DFT results

Calculations on Zr3NbRu2 [P4/mmm] with r²SCAN yield an average Zr Bader charge of 1.29 e, an average Nb Bader charge of -0.67 e and an average Ru Bader charge of -1.60 e.
With r2SCAN+rVV10, we obtain for CaZn2Br6·6H2O [C2/m, monoclinic] an average Ca Bader charge of 1.70 e, an average Zn Bader charge of 1.03 e, an average O Bader charge of -1.24 e, an average H Bader charge of 0.61 e and an average Br Bader charge of -0.60 e.
Calculations on AgGaSeS [I2_12_12_1, orthorhombic] with r²SCAN yield an average Ag Bader charge of 0.40 e, an average Ga Bader charge of 1.21 e, an average Se Bader charge of -0.73 e and an average S Bader charge of -0.88 e.
With r²SCAN, we obtain for RbTlF4 [Pbcm, orthorhombic] an average Rb Bader charge of 0.92 e, an average Tl Bader charge of 1.93 e and an average F Bader charge of -0.71 e.
Calculations on Rb5Br2Cl3 [C2/m] with r2SCAN+rVV10 yield an average Rb Bader charge of 0.85 e, an average Br Bader charge of -0.84 e and an average Cl Bader charge of -0.85 e.
With r²SCAN, we obtain for Yb2Co3Ga9 [Cmcm, orthorhombic] an average Yb Bader charge of 1.34 e, an average Co Bader charge of -0.54 e and an average Ga Bader charge of -0.12 e.
Calculations on BaAl2Si2 [I4/mmm] with r²SCAN yield an average Ba Bader charge of 1.31 e, an average Al Bader charge of 1.78 e and an average Si Bader charge of -2.44 e.
Calculations on FeCl2F [Pnna] with r2SCAN+U yield an average Fe Bader charge of 1.84 e, an average Cl Bader charge of -0.55 e and an average F Bader charge of -0.74 e.
Calculations on Sc2Te [Pnma, orthorhombic] with r²SCAN yield an average Sc Bader charge of 0.95 e and an average Te Bader charge of -1.81 e.
Calculations on V2MoAl [P4/mmm, tetragonal] with r²SCAN yield an average V Bader charge of 0.45 e, an average Mo Bader charge of -0.84 e and an average Al Bader charge of -0.06 e.
With r2SCAN+rVV10, we obtain for In3SnI5 [C2/c, monoclinic] an average In Bader charge of 0.64 e, an average Sn Bader charge of 0.96 e and an average I Bader charge of -0.58 e.
Calculations on V12CrSi3 [Pmmm] with r²SCAN yield an average V Bader charge of 0.44 e, an average Cr Bader charge of -0.85 e and an average Si Bader charge of -1.48 e.